Simulation summary

Q: What does r2SCAN meta-GGA give for BaEu(CN2)Br2 in #8?
A: The effective DOS N_v (T = 300 K) is 1.5e+21 per cm³ and the E(VB) − E(VB−1) in the spin channel of the valence-band maximum is 0.01 eV.

Task: estimate the r²SCAN+U result for Na2CrCl6 in P21/c.
Answer: effective DOS N_v (T = 300 K) 4.4e+20 per cm³, E(VB) − E(VB−1) in the spin channel of the valence-band maximum 0.00 eV and energy distance to the opposite-spin VBM 0.13 eV

Task: estimate the r²SCAN+rVV10 result for K2Pa2S5 in #64.
Answer: effective DOS N_v (T = 300 K) 1.3e+20 per cm³, E(VB) − E(VB−1) in the spin channel of the valence-band maximum 0.12 eV and energy distance to the opposite-spin VBM 1.69 eV

Task: estimate the r2SCAN meta-GGA result for Pa(BH4)3 in Fm-3c.
Answer: effective DOS N_v (T = 300 K) 1.6e+21 per cm³ and E(VB) − E(VB−1) in the spin channel of the valence-band maximum 0.00 eV

Task: estimate the r²SCAN+U result for Bi3V16O32 in #1.
Answer: effective DOS N_v (T = 300 K) 6.2e+20 per cm³, E(VB) − E(VB−1) in the spin channel of the valence-band maximum 0.00 eV and energy distance to the opposite-spin VBM 1.63 eV

Task: estimate the r2SCAN meta-GGA result for K3Cr(CN)6 in P21/c.
Answer: effective DOS N_v (T = 300 K) 1.3e+21 per cm³, E(VB) − E(VB−1) in the spin channel of the valence-band maximum 0.00 eV and energy distance to the opposite-spin VBM 1.17 eV

Q: What does r2SCAN meta-GGA give for RbKTcF6 in #163?
A: The effective DOS N_v (T = 300 K) is 1.6e+21 per cm³, the E(VB) − E(VB−1) in the spin channel of the valence-band maximum is 0.00 eV and the energy distance to the opposite-spin VBM is 2.65 eV.

Q: What does r2SCAN meta-GGA give for Eu2MgH6 in P-3m1?
A: The effective DOS N_v (T = 300 K) is 8.9e+19 per cm³, the E(VB) − E(VB−1) in the spin channel of the valence-band maximum is 0.06 eV and the energy distance to the opposite-spin VBM is 2.51 eV.